Simulation summary

At the r2SCAN+rVV10 level, a neutral vacant Cu site in Ca₃CuAg intermetallic (space group Pmc2₁) shows a net moment change per monovacancy (ΔM_vac) of 0.00 μ_B. At the r2SCAN level, a neutral N vacancy in Ni4Pd2In2N (space group P4/mmm) shows a net moment change per monovacancy (ΔM_vac) of 0.00 μ_B. According to r2SCAN+rVV10, a neutral vacant S site in Li₂CdGeS₄ (space group Pmn2₁) has a net moment change per monovacancy (ΔM_vac) of 0.00 μ_B. According to r2SCAN+U, a neutral vacant O site in rhombohedral perovskite LaCuO₃ has a net moment change per monovacancy (ΔM_vac) of 0.00 μ_B. According to r2SCAN+rVV10, a neutral Ag vacancy in Ag2HgSnTeSe3 (space group P1) has a net moment change per monovacancy (ΔM_vac) of 0.00 μ_B. At the r2SCAN level, a neutral vacant O site in CaAgAsO₄ (space group Pnma) shows a net moment change per monovacancy (ΔM_vac) of 0.00 μ_B.